1T-PdSe2 (P-3m1) | r²SCAN+D3(BJ) | unit cell volume (Z = 1): 59.16 Å³
Ni<sub>3</sub>Pb<sub>2</sub> (R-3m) | PET-OMat-S (machine-learned potential) | conventional cell volume (hexagonal axes, Z = 6): 511.9 Å³
AgCuAuI<sub>2</sub>Br<sub>2</sub> (C2) | PBEsol | cell volume (Z = 2): 414.5 Å³
LaCrOTe (P4/nmm) | r2SCAN | volume of the unit cell: 172.0 Å³ | number of formula units Z: 2 | volume per atom: 21.50 Å³
Ta<sub>4</sub>Cr (R-3m) | vdW-DF3-opt1 | unit-cell volume (hexagonal axes, 15 atoms): 247.3 Å³
ZrNb3O8 (Cmmm) | MACE-MPA-0 (machine-learned potential) | conventional cell volume: 300.6 Å³ | number of atoms in the cell: 24
Y<sub>4</sub>Os<sub>3</sub>Ga<sub>5</sub> (Amm2) | r2SCAN | cell volume: 443.8 Å³ | number of formula units Z: 2
In2PSb (R3m) | PBEsol | cell volume V (hexagonal axes): 358.3 Å³ | number of formula units Z: 3
Bi<sub>3</sub>AsSe<sub>3</sub>Te<sub>3</sub> (R3m) | r²SCAN+rVV10 | unit-cell volume (hexagonal axes): 904.3 Å³ | number of atoms in the cell: 30 | volume per atom: 30.14 Å³
LaSc<sub>3</sub>S<sub>4</sub> (Pm-3m) | HSE06 | cell volume (8 atoms): 158.8 Å³
Mn<sub>2</sub>Rh<sub>4</sub>AlSi (P4/mmm) | PBE | unit-cell volume (Z = 1): 108.4 Å³
Hf<sub>2</sub>Ti<sub>2</sub>AuZn (Cm) | PBEsol | unit cell volume: 212.7 Å³ | number of formula units Z: 2
huebnerite manganese tungstate | PET-OMATPES (a learned potential that was trained on r²SCAN), at its own relaxed structure and not DFT's | volume of the unit cell: 137.4 Å³ | number of atoms in the cell: 12
RbK3V2O6 (rubidium potassium vanadium oxide) (P63/mcm) | PBE+U | unit cell volume: 351.4 Å³ | number of formula units Z: 2
KYMgCdSeS<sub>3</sub> (R3m) | r²SCAN+rVV10 | cell volume V (hexagonal axes, Z = 3): 612.2 Å³ | volume per atom: 25.51 Å³
ordered AlTe<sub>0.25</sub>S<sub>0.75</sub> (Pm-3m) | r²SCAN-L | volume of the unit cell: 155.2 Å³ | number of atoms in the cell: 8